First-principles data

Q: What does GGA-PBEsol give for Zn3HgS4 in Amm2?
A: The V/N is 21.7 Å³/atom.

Q: What does r²SCAN give for orthorhombic Pt5CoNb2 in Amm2?
A: The DOS(EF) (with SOC) is 0.39 per eV per atom and the cohesive energy with SOC is 5.99 eV per atom.

Task: estimate the r²SCAN result for hexagonal Al5InSr2Ba3 in P-6m2.
Answer: Vzz at the Sr nucleus 1.51 ×10²¹ V/m², electric field gradient asymmetry η at the strontium nucleus 0.00, magnitude of e²qQ/h at the Sr site 11.1 MHz and highest nuclear quadrupole resonance frequency of strontium 1.85 MHz

Q: What does r2SCANh give for rocksalt PbTe?
A: The calculated smallest valence-to-conduction band separation at the same k-point is 1.41 eV.
In experiments on PbTe (Fm-3m), the smallest direct gap is 0.32 eV (rocksalt, 300 K, direct).

Task: estimate the r2SCAN+DMFT at 600 K with a fixed double counting result for orthorhombic CoPr2C in Cmcm (double counting: fixed, bands: r2scan, kelvin: 600) (remark: 4f levels left out).
Answer: DMFT magnetic-ion character of the band-edge states (lesser of the two edge values, 0 if there is no gap or a broad band defines it) 0.00 %

Q: What does r2SCAN+rVV10 give for InS in P63/mmc?
A: The effective mass of holes in the a–b plane is 2.1 mₑ and the c-axis hole effective mass is 0.17 mₑ.

Q: What does r²SCAN give for hexagonal Ga3NiNb2 in P63/mmc?
A: The stiffness coefficient c11 is 309 GPa, the stiffness coefficient c12 is 98.0 GPa, the stiffness coefficient c13 is 110 GPa, the stiffness coefficient c33 is 353 GPa and the stiffness coefficient c44 is 111 GPa.

Task: estimate the HSE result for a substitutional calcium impurity at the gallium site next to a substitutional lithium impurity at the gallium site in β-Ga2O3 (remark: the host may rearrange around Ca_Ga–Li_Ga(+1); shallow levels aren't counted).
Answer: highest stable q 1 e

Q: What does a learned potential (on structures that it relaxed and DFT didn't) give for rhombohedral Si2O3 in R-3c (ion: Cu, by: interstitial, directions: 1)?
A: The MLFF-predicted migration energy Em of Cu_i along the easiest route is 0.45 eV.

Task: estimate the r²SCAN result for TbMoB4 in Pbam.
Answer: electron band mass 0.53 mₑ

Q: What does HSE give for KBiPdCl6 in P312?
A: The calculated smallest valence-to-conduction band separation at the same k-point is 2.75 eV.

Task: estimate the r²SCAN result for ScAl2N3 in Pnma.
Answer: V/N 11.1 Å³/atom

Q: What does r2SCAN+rVV10 give for orthorhombic NiBaSb2 in Fmm2?
A: The density of states at the Fermi level is 0.57 per eV per atom.

Task: estimate the r²SCAN result for tetragonal WBa2O4 in I4/mmm.
Answer: ρ 7.90 g/cm^3, energy above the convex hull of competing phases 142 meV/atom, E_coh 6.00 eV per atom and electronic DOS g(EF) 0.19 per eV per atom

Q: What does r²SCAN give for NdPt2B in P6222?
A: The Nd 5d projected DOS at the Fermi level (states/eV per Nd atom) is 0.45, the Pt 5d projected DOS at the Fermi level (states/eV per Pt atom) is 0.11 and the B 2p projected DOS at the Fermi level (states/eV per B atom) is 0.17.

Q: What does r²SCAN give for orthorhombic Pb4AgCs3 in Pmmn?
A: The energy above the convex hull is 0.0 meV/atom, the E_coh is 2.36 eV per atom, the ρ is 6.01 g/cm^3 and the DFT+SOC formation energy is -0.357 eV per atom.